Q: What does r2SCAN+rVV10 give for tetragonal BeAg2PbSe4 (space group I-4)?
A: The volume is 25 Å³ per atom.

Task: estimate the DFT-r2SCAN result for monoclinic FeNi6Pt2 (space group C2/m).
Answer: magnetisation 0.89 T and spin polarisation at Fermi level -64 %

Task: estimate the DFT-r2SCAN result for Th2RuPt3Si4 (space group P-4m2).
Answer: electrons per atom (filled shells, Pt 5d) 8.8, band centre from the Fermi level (filled shells, Pt 5d) -4.80 eV, electrons per atom (filled shells, Si 3p) 2.7 and band centre from the Fermi level (filled shells, Si 3p) -4.11 eV

Q: What does DFT-r2SCAN give for tetragonal Ba3Nb2O7 (space group I4/mmm)?
A: The elongation of the equilibrium shape is 1, the flatness of the equilibrium shape is 2.037, the share of the equilibrium shape on its main form of face is 50 %, the mean surface energy of the equilibrium shape is 0.84 J/m², the formation energy of a 5 nm particle is -2.953 eV per atom and the sphericity of the equilibrium shape is 0.83.

Q: What does DFT-r2SCAN give for cubic BaCu3Rh4O12 (space group Im-3)?
A: The volume is 10 Å³ per atom.

Q: What does r2SCAN+rVV10 give for monoclinic C8H9N3 (space group P2_1/c)?
A: The nearest neighbours (H–N) is 1.01 Å, the nearest neighbours (C–H) is 1.08 Å and the nearest neighbours (C–N) is 1.32 Å.

Q: What does DFT-r2SCAN give for tetragonal YAgGa6 (space group P4/mmm)?
A: The absorption of a small sphere in water (400 to 700 nm) is 9.6 μm²/μm³ and the absorption of a small sphere in water (700 to 1350 nm) is 3.4 μm²/μm³.

Q: What does r2SCAN+U+rVV10 give for a (0 0 1) slab of beta-K2SO4-type rubidium tetrachlorocobaltate (outermost layer Rb, subsurface 2 Cl, pattern: 1 of 2 that end so, from the bulk band edges)?
A: The surface ionization energy is 6.2 eV.

Task: estimate the SCAN result for orthorhombic ScZrNO2 (space group Imma).
Answer: volume 12 Å³ per atom

Task: estimate the DFT-PBEsol result for orthorhombic Na3Li3TePo2 (space group Imm2) (+0.75% uniaxial strain along [001]).
Answer: static permittivity 9

Task: estimate the DFT-r2SCAN result for tetragonal La2Ir4ZnP3 (space group P-4m2).
Answer: colour CIELAB (L*) 74, colour CIELAB (a*) 0.00, colour CIELAB (b*) 1 and colour CIELAB (C*) 1

Task: estimate the PBEsol+SOC result for VZn3 (space group Fmmm).
Answer: density of states within about 0.4 eV of the Fermi level 0.723 states/eV per atom, largest spin moment on one atom 1.990 μB and largest orbital moment on one atom, in size 0.046 μB